DFT results

PET-OMat-S+D3(BJ) (machine-learned potential) run on zinc-blende CdTe (space group F-43m) finished: volume of the conventional unit cell (8 atoms) = 277.8 Å³
revTPSS run on cyanospinel potassium cadmium cyanide finished: volume of the conventional unit cell = 2225 Å³, number of formula units Z = 8
r2SCAN+rVV10 run on Rb3Mo7S14F3 (space group C2/m) finished: volume of the conventional unit cell (Z = 4) = 2229 Å³
r2SCAN run on AgF (space group P63/mmc) finished: volume of the conventional unit cell (4 atoms) = 56.68 Å³
LDA run on SiO2 (silicon(IV) oxide) (space group P6222) finished: volume of the conventional unit cell = 120.8 Å³, number of atoms in the cell = 9
HSE06 run on BaAgSi (space group P63/mmc) finished: volume of the conventional unit cell (Z = 2) = 169.8 Å³
PBE run on Pb2NCl (space group R-3m) finished: volume of the conventional unit cell (hexagonal axes, Z = 3) = 276.8 Å³, volume per atom = 23.07 Å³
r2SCAN run on La3Fe2C6 (space group P21/m) finished: volume of the conventional unit cell (Z = 2) = 330.2 Å³
r2SCAN run on LaCuO2 (space group C2/m) finished: volume of the conventional unit cell = 144.6 Å³, number of formula units Z = 2, volume per atom = 18.08 Å³
LDA run on KRbMgZn2Se4 (space group Cm) finished: volume of the conventional unit cell (Z = 2) = 433.0 Å³
r2SCAN run on Co2O3 (dicobalt trioxide) (space group C2/m) finished: volume of the conventional unit cell (20 atoms) = 192.4 Å³
PET-OMat-S (machine-learned potential) run on RuNi4Pd (space group P4/mmm) finished: volume of the conventional unit cell = 72.54 Å³, number of formula units Z = 1